Simulation summary

According to r²SCAN, the (100) facet of GdPt4In (F-43m) (terminated by a half layer of Gd over 2 Pt) has a surface energy of 1.37 J/m2.

At the r²SCAN level, RbZn4Sb3O12 (R3) shows a formation energy of -1.67 eV/atom.

At the r²SCAN+rVV10 level, melt-quenched amorphous titanium gallium silicon oxide (Ga/(Ti+Ga+Si) = 0.3, Si/(Ti+Ga+Si) = 0.17) (remark: a learned potential made the glass) shows a density of 3.864 g/cm³, a Young's modulus of 99.336 GPa, a mean coordination of the cations of 4.918, a mean bond length of 1.879 Å and a formation energy of -2.867 eV/atom.

According to r²SCAN+rVV10, CsNa2Au3Sb2 (R-3m) has an electron mass (in the ab plane) of 0.16 m_e and an electron mass (along c) of 0.29 m_e.